## Zn3TeSe2 [Cc]
r2SCAN+rVV10 and r2SCAN results
remark: signs depend on the cell's orientation
piezoelectric modulus d11: 0.0 pC/N
piezoelectric modulus d12: 0.0 pC/N
piezoelectric modulus d13: 0.0 pC/N
piezoelectric modulus d15: -0.1 pC/N
piezoelectric modulus d24: 0.2 pC/N
piezoelectric modulus d26: 0.0 pC/N

## ordered VTe0.5Se1.5 [P-6m2, No. 187]
r2SCAN+rVV10 results
current spin polarisation P: 89 %

## Zn2Fe6CN [C2/m, No. 12]
r²SCAN results
maximum ρλ over the transport axes: 25.4 ×10⁻¹⁶ Ω m²

## Ca3EuTi4O12 [Pm]
r²SCAN results
average Bader volume of Ca: 11.4 Å³
average Bader volume of Eu: 15.4 Å³
average Bader volume of Ti: 6.8 Å³
average Bader volume of O: 12.5 Å³